Computed values

compound, space group, functional, result
Ag2HgSnS3Se, Cm, r2SCAN+SOC, volume of the unit cell 406.4 Å³; number of atoms in the cell 16
ZrMoS4, Pmmn, rVV10, conventional cell volume 245.0 Å³; number of atoms in the cell 12
Ru3AlC, Pm-3m, DFT-r2SCAN, unit-cell volume 63.50 Å³; number of atoms in the cell 5
IrNiGe2, Pmn21, PET-OMAD-S (machine-learned potential), cell volume (Z = 2) 115.1 Å³
YCu, Pm-3m, WC, unit cell volume (Z = 1) 40.23 Å³; volume per atom 20.12 Å³
Li3Ti4NbO12, R3, DFT-r2SCAN, unit cell volume (hexagonal axes) 604.2 Å³; number of atoms in the cell 60; volume per atom 10.07 Å³
Zn3SSe2, I-4m2, DFT-r2SCAN, unit cell volume 259.6 Å³; number of formula units Z 2
iodic acid, P2_12_12_1, r2SCAN+D4, unit cell volume 256.6 Å³; number of formula units Z 4
YHAt2, P6_3/mmc, r2SCAN+rVV10, unit cell volume 226.6 Å³; number of formula units Z 2
AgAl3, Cmmm, DFT-PBE, unit cell volume (Z = 2) 134.8 Å³
GaAlO3, R32, DFT-HSE06, "cell volume V (hexagonal axes, Z = 6) 271.2 Å³"
Ti4Mn3Fe5, P-6m2, DFT-r2SCAN, unit cell volume 161.6 Å³; number of formula units Z 1; volume per atom 13.47 Å³
HfZrTa2Se8, P2/m, rev-vdW-DF2, cell volume V 278.2 Å³; number of formula units Z 1
Hf3ZrS3Se5, Cm, rev-vdW-DF2, unit cell volume 573.2 Å³; number of formula units Z 2; volume per atom 23.88 Å³
Fe5Co3, Im-3m, DFT-r2SCAN, unit cell volume (Z = 2) 182.6 Å³
yttrium phosphate, P2_1/c, DFT-r2SCAN, unit cell volume 272.2 Å³; number of formula units Z 4
Cs10Mo6N15, R-3c, DFT-r2SCAN, "conventional cell volume (hexagonal axes, 186 atoms) 4300 Å³"
TaNi9Sb2, P4/mmm, DFT-PBEsol, unit cell volume (12 atoms) 147.5 Å³
LaPS4, I-4, PET-OMat-S+D3(BJ) (machine-learned potential), conventional cell volume (Z = 2) 247.8 Å³; volume per atom 20.65 Å³
CdZnS2, P3m1, DFT-PBEsol, unit cell volume 87.70 Å³; number of formula units Z 1
SnGe2Se3, Cm, DFT-PBEsol, unit cell volume (Z = 2) 281.6 Å³
LiAgAl2, P4/mmm, DFT-r2SCAN, conventional cell volume (Z = 1) 63.16 Å³; volume per atom 15.79 Å³
Ir4PtGa5, P4/mmm, DFT-r2SCAN, unit-cell volume 140.8 Å³; number of atoms in the cell 10
Sr2BaAl, P4mm, DFT-r2SCAN, conventional cell volume 182.5 Å³; number of formula units Z 1
Sn3Ge8VTe12, Cm, r2SCAN+rVV10, unit cell volume 1358 Å³; number of atoms in the cell 48; volume per atom 28.29 Å³
La2PtBi2, P6_3/mmc, SevenNet-l3i5 (machine-learned potential), volume of the unit cell 312.6 Å³; number of atoms in the cell 10; volume per atom 31.26 Å³
IrGe, Pnma, DFT-r2SCAN, unit cell volume (Z = 4) 125.5 Å³
CdHg3Zn2S6, P3m1, SevenNet-l3i5 (machine-learned potential), unit cell volume 295.1 Å³; number of formula units Z 1
BaVF6, R-3m, DFT-r2SCAN, unit cell volume (hexagonal axes) 336.2 Å³; number of atoms in the cell 24
Au2Bi, Fd-3m, DFT-PBEsol, unit cell volume (Z = 8) 501.4 Å³
TiPt2Al2, Pmmn, DFT-r2SCAN, conventional cell volume (Z = 2) 166.2 Å³
uranium disilicide, I4_1/amd, DFT-r2SCAN, unit-cell volume 224.5 Å³; number of atoms in the cell 12